Calculated properties

(Al$_{x}$Sc$_{1-x}$)$_{2}$O$_{3}$ (x = 0.75) (R$\bar{3}$c, #167), chemically disordered alloy; HSE06; calculated energy gap: 6.57 eV
Cu3CrTe3S (R3m); r²SCAN; EFG tensor eigenvalue V$_{zz}$ for Cu: -2.50 ×10²¹ V/m²; Cu-site field-gradient asymmetry parameter: 0.14; magnitude of the Cu quadrupole coupling constant: 13.3 MHz; highest nuclear quadrupole resonance frequency of copper: 6.68 MHz; EFG tensor eigenvalue V$_{zz}$ for Cr: -1.09 ×10²¹ V/m²; Cr-site field-gradient asymmetry parameter: 0.85
LaMg8Zn4 (I4/mmm); r²SCAN; volume per atom: 20.3 Å^3/atom
Cs$_{2}$Sn(NH$_{2}$)$_{6}$ (P$\bar{3}$, #147), Eu$_{\mathrm{Sn}}$ defect; r²SCAN+rVV10 with HSE06 band edges (remark: further charges may be stable); (0/-) thermodynamic transition level above the valence band edge: 1.61 eV; (0/-) thermodynamic transition level below the conduction band edge: 2.63 eV; (-/2-) thermodynamic transition level above the valence band edge: 4.18 eV; (-/2-) thermodynamic transition level below the conduction band edge: 0.06 eV
BaZr$_{0.5}$Si$_{0.5}$(PO$_{4}$)$_{2}$ (C2/m, #12), chemically disordered alloy; r²SCAN; mean nearest-neighbour Zr–O distance: 2.07 Å; mean nearest-neighbour Si–O distance: 1.78 Å
GaBi (P4/nmm); r²SCAN+rVV10; Ga 4s electron count per atom (filled states): 1.3; Ga 4s-band center vs. E$_{F}$ (occupied states): -5.80 eV; Ga 4p electron count per atom (filled states): 1.8; Bi 6s electron count per atom (filled states): 1.8; Bi 6s-band center vs. E$_{F}$ (occupied states): -10.53 eV; Bi 6p electron count per atom (filled states): 3.1
1T'-MoTe$_{2}$(001)/Ba$_{2}$ZnN$_{2}$(101); r²SCAN+rVV10 (remark: this method failed a lab check: work of separation); W$_{sep}$: 0.562 J/m²
MnCoTe2 (P-4m2), sheet, 3 layers; HSE06; magnetic moment per atom: 1.50 μ_B/atom
(10$\bar{1}$0) Hf$_{6}$Si$_{2}$P surface (P$\bar{6}$2m, #189), 6.2 Å thick film; SOGGA; DOS near E$_{F}$ (about ±0.2 eV): 1.183 states/eV per atom
calcium nickel silver arsenide Ca$_{2}$Ni$_{3}$AgAs$_{4}$ (P$\bar{4}$m2, #115); r²SCAN; energy width ΔE of the hyperbolic window: 0.00 eV; average interband ε₂ between 800 and 2500 nm: 38
tantalum tungsten titanium carbide TaWTiC$_{3}$ (R3, #146); PBEsol; K$_{0}$: 301 GPa
ZnGa(CN$_{2}$)N (Pmn2$_{1}$, #31); r²SCAN+rVV10; formation enthalpy: -0.30 eV atom⁻¹
Pt$_{3}$SSe$_{3}$Te$_{2}$ (Cm, #8), Se$_{\mathrm{Te}}^{×}$ defect (site 1 of 2), 27-atom cell, μ$_{i}$ = μ$_{i}$(pure element); HSE06+D3(BJ) (remark: doubtful: it includes the strain energy of another functional's geometry); formation enthalpy: 0.19 eV
YCoTeO$_{6}$ (P$\bar{3}$1c, #163); r²SCAN+U; valence-band separation E$_{v1}$ − E$_{v2}$: 0.00 eV
strontium calcium selenide Sr$_{2}$CaSe$_{3}$ (P$\bar{3}$m1, #164), 300 K; r²SCAN+rVV10; 50% thermal conductivity accumulation frequency at 100 nm grain size: 84 cm-1; 90% thermal conductivity accumulation frequency at 100 nm grain size: 132 cm-1
thallium aluminum fluoride TlAlF$_{4}$ (C2/c, #15), negative charge carriers (e⁻); r²SCAN + SOC; thermopower at 600 K for a doping level of 1e+18 cm⁻³: -683 μV K⁻¹; thermopower at 600 K for a doping level of 1e+19 cm⁻³: -485 μV K⁻¹; thermopower at 600 K for a doping level of 1e+20 cm⁻³: -288 μV K⁻¹; thermopower at 600 K for a doping level of 1e+21 cm⁻³: -110 μV K⁻¹
polar orthorhombic HfO$_{2}$ (Pca2$_{1}$, #29), V$_{\mathrm{Hf}}$-Si$_{\mathrm{Hf}}$ complex; HSE06 (remark: Si_Hf–v_Hf(-4) may not be converged); magnetic moment (q = -4): 0 μ_B
Sc-Hf-Co-Ru compound ScHfCoRu (P4mm, #99); r²SCAN; logarithmic derivative of the magnetic moment with respect to volume: 2.41; bulk modulus B: 148 GPa
PuNi3-type GdFe3 (R-3m); r²SCAN; elastic stiffness constant C$_{11}$: 170 GPa; elastic stiffness constant C$_{12}$: 68.7 GPa; elastic stiffness constant C$_{13}$: 63.5 GPa; elastic stiffness constant C$_{33}$: 200 GPa; elastic stiffness constant C$_{44}$: 49.0 GPa; elastic stiffness constant C$_{14}$: 6.4 GPa
Sr4TiRuO8 (Cmmm); r²SCAN; E$_{hull}$: 0.0 meV atom⁻¹; atomization energy per atom: 5.78 eV atom⁻¹; density ρ: 5.42 g/cm3
yttrium tin telluride Y$_{4}$SnTe$_{4}$ (C2/m, #12); HSE06; calculated energy gap including spin-orbit interaction: 0.00 eV
iron silicide FeSi$_{3}$ (P2$_{1}$/m, #11); r²SCAN; EFG tensor eigenvalue V$_{zz}$ for Fe: 3.78 ×10²¹ V/m²; Fe-site field-gradient asymmetry parameter: 0.94
Sr-Pd-Sn-Bi compound Sr$_{3}$PdSn$_{3}$Bi$_{2}$ (P$\bar{6}$2m, #189); r²SCAN+rVV10; ρλ along the worst axis: 25.0 ×10⁻¹⁶ Ω m²
NaLiPdF6 (P42nm); r²SCAN shifted to the HSE06 gap; refractive index extrapolated to infinite wavelength: 1.64; ion-clamped dielectric constant: 2.68; refractive index at a wavelength of 589 nm: 1.67; optical birefringence (λ → ∞): 0.053; double refraction for 589 nm light: 0.058; V-number: 29
lead tin sulfide Pb$_{3}$SnS$_{4}$ (Amm2, #38), biaxially strained by -0.8% in the (001) plane; rVV10; volume per atom: 26.2 Å^3/atom
cesium potassium platinum fluoride CsKPtF$_{6}$ (P$\bar{3}$1c, #163); r²SCAN; average Bader volume of Cs: 37.9 Å^3; average Bader volume of K: 20.1 Å^3; average Bader volume of Pt: 12.4 Å^3; average Bader volume of F: 16.9 Å^3
cadmium zinc tin arsenide CdZnSn$_{2}$As$_{4}$ (I$\bar{4}$, #82), P = 4.5 GPa; r²SCAN (remark: without LO-TO splitting); top zone-centre optical mode: 254 cm-1
amorphous germanium-arsenic-selenium (23 at.% Ge, 9 at.% As and 68 at.% Se); r²SCAN+rVV10 (remark: a learned potential made the glass); average As Born effective charge Z*: 1.70 e; average Ge Born effective charge Z*: 2.40 e; average Se Born effective charge Z*: -1.03 e
In3Ga3Sb2P4 (Cm); vdW-DF3-opt1; calculated energy gap: 0.00 eV
Na$_{2}$Ba$_{2}$UO$_{2}$S$_{4}$ (P$\bar{1}$, #2); r²SCAN; per-axis rms displacement of Na atoms from equilibrium at 298 K: 0.165 Å; per-axis rms displacement of Ba atoms from equilibrium at 298 K: 0.106 Å; per-axis rms displacement of U atoms from equilibrium at 298 K: 0.083 Å; per-axis rms displacement of O atoms from equilibrium at 298 K: 0.109 Å; per-axis rms displacement of S atoms from equilibrium at 298 K: 0.119 Å
TaFe6Al5 (P2/m); r²SCAN; Fermi-level density of states: 0.51 per eV per atom
C$_{28}$H$_{24}$Cu$_{2}$N$_{6}$O$_{12}$ (P$\bar{1}$, #2); HSE06; calculated energy gap: 3.38 eV